First-principles data

LaTiO₃ (space group No. 167)
functional: PBE
cell volume (hexagonal axes): 373.2 Å³
number of formula units Z: 6
volume per atom: 12.44 Å³